Calculated properties

trigonal TiRuCN in P3m1 | PBEsol | ab-plane ρ × λ: 10.13 10⁻¹⁶ Ω m² | (ρλ)_c: 103.1 10⁻¹⁶ Ω m²
hexagonal niobium vanadium carbide (NbVC2) in P-6m2 | PBEsol | ab-plane ρ × λ: 10.65 10⁻¹⁶ Ω m² | (ρλ)_c: 5.631 10⁻¹⁶ Ω m²
trigonal tantalum tungsten carbide (TaWC) in P3m1, in the TaNbC lattice | r²SCAN | ab-plane ρ × λ: 11.58 10⁻¹⁶ Ω m² | (ρλ)_c: 10.15 10⁻¹⁶ Ω m²
Al in Fm-3m, -0.75% biaxial strain in the (001) plane | PBE+D4 | ab-plane ρ × λ: 5.028 10⁻¹⁶ Ω m² | (ρλ)_c: 4.987 10⁻¹⁶ Ω m²
Ca2N in R-3m | PBEsol | ab-plane ρ × λ: 21.95 10⁻¹⁶ Ω m² | (ρλ)_c: 249.7 10⁻¹⁶ Ω m²
hexagonal titanium in P6/mmm, -0.5% (0001) biaxial strain | PBEsol | ab-plane ρ × λ: 12.55 10⁻¹⁶ Ω m² | (ρλ)_c: 15.29 10⁻¹⁶ Ω m² | strain energy: 0.680 meV per atom | mean in-plane stress σ_∥ (positive = tensile): -1.350 GPa
NiAs-type IrSn in P63/mmc, +0.8% biaxial strain in the (0001) plane | r²SCAN | ab-plane ρ × λ: 9.967 10⁻¹⁶ Ω m² | (ρλ)_c: 14.36 10⁻¹⁶ Ω m² | strain energy: 1.912 meV per atom | mean in-plane stress σ_∥ (positive = tensile): 1.978 GPa
white tin (tin) | PBEsol | ab-plane ρ × λ: 7.852 10⁻¹⁶ Ω m² | (ρλ)_c: 8.848 10⁻¹⁶ Ω m²
tetragonal Hf2Au intermetallic in I4/mmm, +0.8% (001) biaxial strain | PBEsol | ab-plane ρ × λ: 18.90 10⁻¹⁶ Ω m² | (ρλ)_c: 22.20 10⁻¹⁶ Ω m² | strain energy: 1.223 meV per atom | mean in-plane stress σ_∥ (positive = tensile): 1.122 GPa
tetragonal hafnium ruthenium platinum silicide (HfRuPtSi2) in I-4m2 | r²SCAN | ab-plane ρ × λ: 16.76 10⁻¹⁶ Ω m² | (ρλ)_c: 9.711 10⁻¹⁶ Ω m² | isotropic Poisson ratio (VRH): 0.301 | isotropic aggregate V_P: 5.479 km s⁻¹ | polycrystalline transverse sound velocity: 2.921 km s⁻¹ | Debye temperature derived from elastic moduli: 390.7 K
B2 ruthenium aluminide, (111) biaxial strain, ε_∥ = -2.25%, ε_⊥ = 0 | PBE | ab-plane ρ × λ: 5.361 10⁻¹⁶ Ω m² | (ρλ)_c: 5.533 10⁻¹⁶ Ω m² | strain energy: 22.94 meV per atom | mean in-plane stress σ_∥ (positive = tensile): -12.63 GPa
body-centered cubic tantalum, -1% (001) biaxial strain | r²SCAN | ab-plane ρ × λ: 4.246 10⁻¹⁶ Ω m² | (ρλ)_c: 4.453 10⁻¹⁶ Ω m² | strain energy: 2.191 meV per atom | mean in-plane stress σ_∥ (positive = tensile): -2.106 GPa
B2 MgAg, +1.5% (001) biaxial strain | r²SCAN | ab-plane ρ × λ: 9.184 10⁻¹⁶ Ω m² | (ρλ)_c: 9.297 10⁻¹⁶ Ω m² | strain energy: 1.110 meV per atom